r²SCAN run on trigonal Ba3CaIr2O9 (P-3m1, trigonal) finished: net magnetic moment per formula unit = 0.00 μB
r²SCAN run on orthorhombic Ga3Sc4Sn (Imm2, orthorhombic) finished: total spin moment = 0.00 μB/formula unit
r²SCAN+D4 run on tetragonal O3W (P4/nmm, tetragonal) finished: magnetic moment per formula unit = 0.00 μB
GGA-PBEsol run on tetragonal CrPt (P4/mmm, tetragonal) (remark: not the ground state) finished: magnetic moment per formula unit = 0.74 μB
r²SCAN+rVV10 run on 1T-VSe2 (P-3m1) finished: net magnetic moment = 1.08 μB per formula unit
r²SCAN+rVV10 run on tetragonal Cu2PrSn2 (I4/mmm, tetragonal) (remark: 4f moments left out) finished: total magnetic moment per formula unit = 0.00 μB
r²SCAN+rVV10 run on orthorhombic Ca2GeS4 (Pnma, orthorhombic) finished: net moment = 0.00 μB per formula unit
r²SCAN run on orthorhombic AgFe2Zr6 (Immm, orthorhombic) finished: net moment per formula unit = 0.00 μB
r²SCAN run on tetragonal CrMoN2NbW (P4mm, tetragonal) (remark: another spin order may be lower) finished: net magnetic moment per formula unit = 1.97 μB
GGA-PBEsol run on MnFe2Co2 (Fmmm) (remark: another spin order may be lower) finished: magnetic moment = 9.92 μB per formula unit
r²SCAN+rVV10 run on Li8OF3 (R-3m) finished: net magnetic moment = 0.00 μB per formula unit
WC run on trigonal C3CrTa2 (P-3m1, trigonal) (remark: another spin order may be lower) finished: net moment = 1.65 μB/formula unit
GGA-PBEsol run on triclinic Cu3Li2 (P-1, triclinic) finished: total spin moment = 0.00 μB/formula unit
r²SCAN run on triclinic BrClHgO2 (P1, triclinic) finished: magnetic moment per formula unit = 0.00 μB
r²SCAN+rVV10 run on BiGaS3 (P-3m1) finished: magnetic moment per formula unit = 0.00 μB
GGA-PBEsol run on tetragonal CoCu4Ni2Pt (I4mm, tetragonal) (remark: another spin order may be lower) finished: net magnetic moment = 2.52 μB/formula unit
r²SCAN run on cubic Al2NZr6 (Fm-3m, cubic) (remark: the magnetic order is undecided) finished: magnetic moment per formula unit = 0.89 μB
r²SCAN+rVV10 run on CsKNa (Imma) finished: total magnetic moment = 0.00 μB/formula unit
r²SCAN run on orthorhombic Pt2Sr5Zn5 (Cmcm, orthorhombic) finished: net magnetic moment per formula unit = 0.00 μB
r²SCAN run on monoclinic F7Fe2Li3 (C2/c, monoclinic) finished: total magnetic moment = 0.00 μB per formula unit
optB86b-vdW run on SrMn2SiGe (Cmcm) (remark: doubtful: the result may owe much to the strain of another method's geometry; another spin order may be lower) finished: magnetic moment = 6.20 μB per formula unit
PBEsol+SOC run on tetragonal FeY4Zn3 (P4/mmm, tetragonal) (remark: another spin order may be lower) finished: total magnetic moment = 1.00 μB/formula unit
r²SCAN run on rhombohedral AlCOSc (R-3m, rhombohedral) finished: net moment = 0.00 μB/formula unit
r²SCAN run on tetragonal Ge2Pd2Sr (I4/mmm, tetragonal) finished: magnetic moment = 0.00 μB/formula unit
r²SCAN+SOC run on cubic CrHf2Mn (Fm-3m, cubic) (remark: another spin order may be lower) finished: net moment = 2.81 μB/formula unit
PBE+U run on Sr3Ni2O6 (R-3c) finished: net magnetic moment = 2.00 μB/formula unit
r²SCAN+rVV10 run on trigonal CdF6LiV (P-31c, trigonal) (remark: the magnetic order is undecided) finished: net magnetic moment = 2.00 μB per formula unit
r²SCAN+rVV10 run on rhombohedral AcLiTe2 (R-3m, rhombohedral) finished: magnetic moment = 0.00 μB/formula unit
PBE+U run on tetragonal CoF6K2Zn (P4/mmm, tetragonal) finished: magnetic moment = 0.00 μB per formula unit
r²SCAN+rVV10 run on CsErZnSe3 (Cmcm) (remark: 4f moments left out) finished: net magnetic moment = 0.00 μB per formula unit
r²SCAN run on orthorhombic Nb3NiSi2 (Pmc21, orthorhombic) finished: net moment = 0.00 μB per formula unit
r²SCAN+rVV10 run on Ca2BeAs2 (Ibam) finished: magnetic moment = 0.00 μB/formula unit